Calculated properties

| crystal | symmetry | functional | HSE06 SHC [ħ/e S/cm] | HSE06 intrinsic SHC for a spin current polarized along its flow direction [ħ/e S/cm] |
|---|---|---|---|---|
| AuSi | Imma | HSE06, intrinsic part, bands filled at 300 K | -7 | 345 |